Formula	Symmetry	Case	Functional	Result
Cu6 Ge1 Zn1	P-6m2	-	PET-OMAD-S (machine-learned potential)	bulk modulus 134 GPa
Bi1 Hf2 K1 O6	Pmn2_1	-	DFT (PBE)	calculated least direct gap 3.45 eV
Cl4 Os1 Sc4	C2/c	-	DFT (r2SCAN)	formation energy -1.70 eV/atom
ordered Mg0.25Zn0.75O	Cm	-	PET-OMAD-S (machine-learned potential)	transverse speed of sound in a polycrystal 2.834 km/s; elastic Debye temperature 417.2 K
B2 F8 Mg1	P-3m1	-	r2SCAN+rVV10	density 2.97 g/cm³; energy above competing phases 38 meV/atom; cohesive energy 5.23 eV/atom
MgAlSiN3	Cc	-	DFT (r2SCAN)	static dielectric constant 8.5
B2 Co1 Ni3	Fmm2	-	DFT (r2SCAN)	largest atomic moment 1.38 μB; magnetisation 0.00 T; size of the spin polarisation at Fermi level 0.0 %; lead of parallel spins over the best other order -28 meV per magnetic atom
Na3As-type Li3P	-	-	PBE+D3	calculated smallest direct gap 2.163 eV
Ag1 Na1 O2	Pnma	-	DFT (r2SCAN)	volume 12.8 Å³/atom
In1 K1 S2	I-42d	-	DFT (r2SCAN)	formation energy -1.13 eV/atom
tetragonal LaVO4	I41/amd	temperature: 600	Boltzmann equation in PET-MAD (on a structure that the potential relaxed and DFT didn't)	free path beyond which half of the heat is carried at 600 K by the Boltzmann equation in a learned potential 11.2 nm
LiCuGa2Se4	Pc	-	r2SCAN+rVV10	net magnetic moment 0.00 μB/atom